Calculated properties

orthorhombic Co5Ge3 [Cmmm], biaxial ε_∥ = +1.2%, (010) plane / GGA-PBEsol / average volume per atom: 11 Å3/atom
Zr2CoNi [P21/m], at 4 GPa / HISS / average volume per atom: 16 Å3/atom
monoclinic C10H8O6Zn [C2/c] / r2SCAN+rVV10 / average volume per atom: 10 Å3/atom
BiPtTe [P3m1] / r2SCAN+rVV10 / average volume per atom: 26 Å3/atom
monoclinic K3MnSc2S6 [C2/m] / r²SCAN / average volume per atom: 22 Å3/atom
tetragonal Ti2NbAl5 [I4/mmm] / GGA-PBEsol / average volume per atom: 16 Å3/atom
tetragonal Ta3Nb4 [I4/mmm], biaxial ε_∥ = -1.6%, (001) plane / r²SCAN / average volume per atom: 18 Å3/atom
hexagonal CaNi2Sn [P63/mmc] / r²SCAN / average volume per atom: 20 Å3/atom
rhombohedral Ba2CaNi3F12 [R-3m] / r2SCAN+U / average volume per atom: 14 Å3/atom
monoclinic Hf2CoAu [P21/m] / GGA-PBEsol / average volume per atom: 17 Å3/atom
rhombohedral Ca2NiCu [R3m] / WC / average volume per atom: 25 Å3/atom
monoclinic C4Te6 [P21/c], under 2 GPa pressure / rVV10 / average volume per atom: 25 Å3/atom
cubic GeAs4S8 [F-43m] / r2SCAN+rVV10 / average volume per atom: 22 Å3/atom
monoclinic SrInClBr2 [P21/m] / GGA-PBEsol / average volume per atom: 32 Å3/atom
rhombohedral GaAl3BSb5 [R3m] / HSE / average volume per atom: 27 Å3/atom
tetragonal CuFe2CoNi [P4mm] / PET-OMat-S (machine-learned potential) / average volume per atom: 11 Å3/atom